DFT results

According to r²SCAN+rVV10, Cs2CeCl6 (Fm-3m) has an energy above hull of 8 meV/atom, a cohesive energy of 3.95 eV/atom and a density of 3.55 g/cm³.
According to r²SCAN+D4, α-Bi2O2(SeO3) has an energy of formation of -1.25 eV/atom. When Bi2O2(SeO3) (Aem2) is measured, the formation enthalpy is -884.5 kJ/mol, or -1.146 eV/atom (298.15 K, determinations scatter widely, none recommended, decomposition vapour pressure).
According to r2SCAN, Ba3Lu4O9 (R3) has an energy of a vacancy of O in a face of 5.53 eV.
At the r2SCAN level, Cs2PbZr3O8 (R3m) shows a mean Bader charge (Cs) of 0.85 e, a mean Bader charge (Pb) of 1.22 e, a mean Bader charge (Zr) of 2.62 e and a mean Bader charge (O) of -1.35 e.
At the r²SCAN+rVV10 level, the (107) surface of Ba3Mn2Cu4As2Te4 (I4/mmm) shows a surface energy of 0.58 J/m2.
At the r²SCAN + SOC level, Cr3CoIr12 (P4/mmm) shows a magnetic anisotropy constant of -4.80 MJ/m³, a magnetic anisotropy energy of -1.6 meV per magnetic atom and a spin magnetisation of 0.08 T.
According to r²SCAN+rVV10, MgZrSe3 (P2_1/m) has an electrons per atom (filled shells, Zr 4d) of 2.7, an electrons per atom (filled shells, Se 4p) of 4.8 and a band centre from the valence band top (filled shells, Se 4p) of -2.36 eV.
According to r2SCAN, the 193Ir Mössbauer spectrum of CrRhIr6 (P4/mmm) has a mean isomer shift against Ir metal of 0.45 mm/s.
At the r2SCAN level, ZnSi4C3N2 (I-4m2) shows a density of 3.91 g/cm³, an energy above competing phases of 85 meV/atom and a cohesive energy of 5.76 eV/atom.
At the HSE06 level, Cd5SeTe4 (R3m) (-2% equibiaxial strain in (0001)) shows a lowest optical phonon at the zone centre (negative if imaginary) of 21.72 cm⁻¹.
At the r²SCAN+U and HSE06 level, K3Co2F7 (C2) shows an elastic constant (C11) of 106 GPa, an elastic constant (C12) of 36.5 GPa, an elastic constant (C13) of 39.0 GPa, an elastic constant (C22) of 119 GPa, an elastic constant (C23) of 34.6 GPa and an elastic constant (C33) of 117 GPa.
According to r²SCAN+rVV10, B-terminated aluminium diboride-type hafnium diboride (0001) covered by lead (001) has a work of separation of 2.05 J/m², a work of adhesion (at most twice the metal's surface energy) of 0.93 J/m², a contact angle of 0 degrees and a spacing of 2.32 Å.
At the HSE06 + SOC level, CB electrons in Cu2ZnGeSe2S2 (Fmm2) shows a highest power factor over relaxation time (with a coefficient of at least 100 microvolt per K, 300 K) of 1.9 ×10¹⁰ W/(m K² s) and a highest power factor over relaxation time (with a coefficient of at least 100 microvolt per K, 600 K) of 13 ×10¹⁰ W/(m K² s).
At the r²SCAN+rVV10 level, Pa2IBr8 (C2/m) shows an electrons per atom (filled shells, Pa 6d) of 2.5, an electrons per atom (filled shells, Pa 5f) of 1.7, a band centre from the valence band top (filled shells, Pa 5f) of -2.03 eV, an electrons per atom (filled shells, I 5p) of 5.1, a band centre from the valence band top (filled shells, I 5p) of -2.79 eV and an electrons per atom (filled shells, Br 4p) of 5.1.
At the r2SCAN level, a (10-11)-oriented V4Pt surface (R-3m) (3.5 Å slab) shows a mean distance to the nearest neighbour of 2.122 Å, a distance between the film's outermost nuclei of 2.240 Å and a shortest distance between two atoms of 2.017 Å.
At the r2SCAN level, crystalline V3Nb on amorphous Al2O3 (remark: a learned potential made the glass) shows a work function of the parted electrode of 4.540 eV and a unrelaxed work of separation of 3.682 J/m².
At the r²SCAN+rVV10 level, ZnSnBiSb (R3m) shows a states at the Fermi level per eV per atom of its element (Zn 3d) of 0.009, a states at the Fermi level per eV per atom of its element (Sn 5s) of 0.062, a states at the Fermi level per eV per atom of its element (Sn 5p) of 0.055, a states at the Fermi level per eV per atom of its element (Bi 6s) of 0.004, a states at the Fermi level per eV per atom of its element (Bi 6p) of 0.30 and a states at the Fermi level per eV per atom of its element (Sb 5s) of 0.018.
According to PBEsol, the Sn(Sb) defect (site 3 of 6) in InGa2Sb3 (P3m1) (1 out of 18) has a calculated gap between filled and empty levels of 0.000 eV.
At the r2SCAN level, SbO2F (C2/c) (calculated at 600 K) shows a median free path (heat carriers) of 21 nm, a median speed (heat carriers) of 4.2 km/s and a median lifetime (heat carriers) of 4.9 ps.
At the r2SCAN level, RbNaBiF6 (P-31c) shows a mean Bader charge (Rb) of 0.94 e, a mean Bader charge (Na) of 0.91 e, a mean Bader charge (Bi) of 2.53 e and a mean Bader charge (F) of -0.73 e.
At the r2SCAN level, PtInGe (P4/nmm) shows a nearest neighbours (Pt–Ge) of 2.58 Å and a nearest neighbours (Pt–In) of 2.80 Å.
According to DD-RSH-CAM, the Zn(i) defect in α-Si3N4 has a transition level above valence band (+2/+1) of 3.51 eV, a transition level below conduction band (+2/+1) of 3.79 eV, a transition level above valence band (+1/0) of 4.26 eV and a transition level below conduction band (+1/0) of 3.03 eV.
At the r2SCAN level, Fe7B3 (P6_3mc) shows a magnetisation of 1.97 T and a spin polarisation at Fermi level of -13 %.
According to r²SCAN+U+rVV10, Cs3TlCo2Br8 (P-3m1) has a hole mass (in the ab plane) of 3.7 m_e and a hole mass (along c) of 5.7 m_e.
At the r²SCAN + SOC level, AgMg2GaTe4 (I-42m) shows a undoped Seebeck coefficient (a, 900 K) of -426 μV/K and a undoped Seebeck coefficient (c, 900 K) of -256 μV/K.
According to r²SCAN + SOC, holes in AgHg2InTe4 (I-42m) (remark: The undoped crystal's own electrons and holes change the coefficient by 10 μV/K or more up to 10¹⁹ per cm³ at 300 K, up to 10¹⁹ at 600 K and up to 10²⁰ at 900 K, and the second set's often at heavier doping and lower temperature too. Those values, of which some even have their sign reversed, hang on the gap, and on giving electrons and holes the same relaxation time. r2SCAN usually makes a gap too narrow. HSE06 gives these bands a gap of 0.25 eV) has a highest power factor over relaxation time (with a coefficient of at least 100 microvolt per K, 600 K) of 14 ×10¹⁰ W/(m K² s) and a highest power factor over relaxation time (with a coefficient of at least 100 microvolt per K, 900 K) of 29 ×10¹⁰ W/(m K² s).
According to r2SCAN, a (001)-oriented RhRuS4 surface (P2_1/c) (top layer 2 S, then RhRu) has a moment within spheres of topmost atoms (Rh) of 0.23 μB.
At the r2SCAN level, Ti3InCN (P-3m1) shows a bulk modulus of 169 GPa.
According to r2SCAN, UP2O8I (C2/m) has a calculated band gap of 1.02 eV.
At the r2SCAN level, YGa6Al5 (Cmmm) shows an electrons per atom (filled shells, Al 3p) of 1.9 and a band centre from the Fermi level (filled shells, Al 3p) of -4.58 eV.
At the r2SCAN level, Y2MnFeGe2C (Cm) shows a field gradient Vzz (Mn) of -5.01 ×10²¹ V/m², a field gradient's asymmetry (Mn) of 0.04, a quadrupole coupling size (Mn) of 40.0 MHz, a highest NQR line (Mn) of 12.0 MHz, a field gradient Vzz (Fe) of 4.70 ×10²¹ V/m² and a field gradient's asymmetry (Fe) of 0.93.
According to r²SCAN+U+rVV10, Cu5MnBr12 (C2/m) has an energy of formation of -0.55 eV/atom.